BaCa2Si3O9 (P-1) | r2SCAN+U, scaled to measurement | photoluminescence (PL) emission energy of divalent manganese from r2SCAN with a Hubbard U correction 2.12 eV